formula & space group & method & remark & result \\
\hline
Cu3Bi3Te5Se & Cm & PET-OMAD-S (machine-learned potential) & doubtful: the cells may differ in a second way, such as a distortion that only some of them made, so their differences needn't come from the stated change & unit-cell volume (24 atoms) 644.4 Å³; volume per atom 26.85 Å³ \\
ScRhSnAl4 & P4/mmm & r²SCAN & - & cell volume 124.9 Å³; number of formula units Z 1; volume per atom 17.84 Å³ \\
Y3BiS6 & C2/m & r2SCAN+rVV10 & - & cell volume 1041 Å³; number of atoms in the cell 40 \\
InScAlN3 & C2/m & HSE06 & - & unit cell volume 256.8 Å³; number of atoms in the cell 24 \\
Ba4AsN & P2/m & r2SCAN+rVV10 & - & unit cell volume (Z = 1) 259.2 Å³; volume per atom 43.20 Å³ \\
BaAlSn & P-6m2 & LDA & - & volume of the unit cell (3 atoms) 91.45 Å³; volume per atom 30.48 Å³ \\
CuSn3O4 & P4mm & rev-vdW-DF2 & - & conventional cell volume (8 atoms) 134.1 Å³ \\
CoRhO2(OH)2 & Cm & r2SCAN+rVV10 & - & volume of the conventional unit cell 137.3 Å³; number of formula units Z 2 \\
Sc3Co2PtSn3 & P-62m & PBE & - & volume of the conventional unit cell (Z = 1) 166.9 Å³; volume per atom 18.54 Å³ \\
TiSiO4 & Cmmm & PBEsol & - & conventional cell volume (12 atoms) 109.9 Å³; volume per atom 9.156 Å³ \\
MgYNi2Ga2 & C2/m & HSE06 & - & unit-cell volume 201.2 Å³; number of formula units Z 2; volume per atom 16.77 Å³ \\
TaNbP2 & Pmm2 & PBE & - & volume of the unit cell 64.10 Å³; number of atoms in the cell 4; volume per atom 16.02 Å³ \\
PtCuGa4 & P4/mmm & PBEsol & - & unit cell volume 99.30 Å³; number of atoms in the cell 6 \\
AgF & P63/mmc & r²SCAN & - & cell volume (4 atoms) 71.36 Å³; volume per atom 17.84 Å³ \\
ZrC & P63/mmc & PET-MAD-S 1.6 (machine-learned potential) & - & unit cell volume 52.30 Å³; number of formula units Z 2 \\
Ti3SnO & Cmcm & PBEsol & - & unit-cell volume (20 atoms) 290.7 Å³ \\
Tl2SnSe2 & P-3m1 & r2SCAN+rVV10 & - & unit cell volume (5 atoms) 149.4 Å³ \\
SrGa2 & P63/mmc & PET-OMAD-S (machine-learned potential) & - & unit cell volume 139.3 Å³; number of atoms in the cell 6 \\
La2AsBi & R-3m & MS-PBEl & - & unit cell volume (hexagonal axes) 393.7 Å³; number of atoms in the cell 12; volume per atom 32.81 Å³ \\
Co2RhAg2Al5 & Amm2 & MACE-MPA-0 (machine-learned potential) & doubtful: it relaxed to a cell whose proportions differ from the given one's by over 8% & unit cell volume (20 atoms) 284.6 Å³ \\
Sn4STe3 & R3m & r²SCAN & - & cell volume (hexagonal axes) 768.7 Å³; number of atoms in the cell 24; volume per atom 32.03 Å³ \\
VSiC2 & P63mc & PBEsol & - & cell volume (8 atoms) 87.32 Å³ \\
SnO2 & P42/nmc & BEEF-vdW & - & conventional cell volume (Z = 2) 72.40 Å³; volume per atom 12.07 Å³ \\
CuNb3O8 & P21/c & PBE0 & - & conventional cell volume (Z = 4) 564.0 Å³ \\
La5Ag4Cu & P4/mmm & r2SCAN+rVV10 & - & volume of the conventional unit cell (Z = 1) 264.8 Å³ \\
InGaAsBi & I212121 & PBEsol & - & volume of the conventional unit cell 475.4 Å³; number of atoms in the cell 16 \\
Li8O2Br3Cl & Amm2 & r²SCAN & - & unit cell volume (28 atoms) 405.3 Å³ \\
PbBi2Se4 & R-3m & rev-vdW-DF2 & - & volume of the unit cell (hexagonal axes, Z = 3) 610.5 Å³ \\
La5Ga & C2/m & r²SCAN & - & volume of the unit cell (12 atoms) 414.0 Å³ \\
TaMnCoAl & F-43m & WC & - & conventional cell volume 205.2 Å³; number of atoms in the cell 16 \\
Zr4C2AsSe & P-6m2 & r²SCAN & - & unit-cell volume 131.9 Å³; number of atoms in the cell 8 \\
V7Ge & Pm-3 & rVV10 & - & volume of the conventional unit cell 109.9 Å³; number of formula units Z 1; volume per atom 13.74 Å³ \\